Crystal & Space group & Case & Functional & Maximum first-shell bond length around bromine [Å] & Lattice strain Δd/d0 of the (001) planes [%] \\
\hline
sodium zinc bromide Na2ZnBr4 & Cmmm, #65 & (001) plane strained biaxially by +1% & HSE06 hybrid DFT & 2.982 & -0.508 \\